Q: What does MS-B86bl give for hexagonal AlZr6Sn [P-6m2]?
A: The unit cell volume (Z = 1) is 173.5 Å³ and the volume per atom is 21.68 Å³.

Q: What does r2SCAN give for W2ReB3 [Cmcm]?
A: The volume of the unit cell is 245.3 Å³, the number of atoms in the cell is 24 and the volume per atom is 10.22 Å³.

Task: estimate the r2SCAN result for orthorhombic Sc2Si2B [Cmmm].
Answer: unit-cell volume 323.2 Å³ and number of formula units Z 4

Q: What does r²SCAN+rVV10 give for orthorhombic FrLiS [Cmcm]?
A: The unit-cell volume is 424.8 Å³ and the number of formula units Z is 4.

Task: estimate the r²SCAN+rVV10 result for monoclinic PdF5 [C2/c].
Answer: cell volume V (Z = 4) 290.4 Å³ and volume per atom 12.10 Å³

Q: What does revPBE+D3 give for alpha-Sm [R-3m]?
A: The conventional cell volume (hexagonal axes, 9 atoms) is 288.5 Å³.

Task: estimate the r2SCAN result for hexagonal ZrPd2Al [P6_3/mmc].
Answer: volume of the conventional unit cell 136.7 Å³ and number of formula units Z 2

Task: estimate the r²SCAN+rVV10 result for monoclinic Cu2SnO2 [C2/c].
Answer: cell volume (Z = 4) 269.9 Å³

Q: What does SCAN give for hcp ruthenium metal [P6_3/mmc]?
A: The volume of the conventional unit cell (2 atoms) is 26.70 Å³.

Task: estimate the PBE result for trigonal ordered Zr0.5Ti0.5Fe2 [P-3m1].
Answer: conventional cell volume 163.8 Å³, number of atoms in the cell 12 and volume per atom 13.65 Å³

Q: What does PBEsol give for CsTlTcFCl5 [Imm2]?
A: The volume of the unit cell (Z = 2) is 465.9 Å³ and the volume per atom is 25.89 Å³.

Q: What does SCAN give for monoclinic In2Ga2N3As [Pm]?
A: The cell volume is 127.3 Å³ and the number of atoms in the cell is 8.

Task: estimate the PBE result for Hf2Al [I4/mcm].
Answer: unit cell volume 244.9 Å³ and number of atoms in the cell 12

Task: estimate the r2SCAN result for rhombohedral In4BNAs4 [R3m].
Answer: volume of the conventional unit cell (hexagonal axes, 30 atoms) 682.6 Å³ and volume per atom 22.75 Å³

Q: What does r2SCAN give for tetragonal RbTlI2 [I4_1/amd]?
A: The unit cell volume is 754.2 Å³ and the number of formula units Z is 4.

Q: What does r2SCAN give for orthorhombic Sc6MnRu5 [Immm]?
A: The volume of the unit cell (Z = 2) is 399.8 Å³.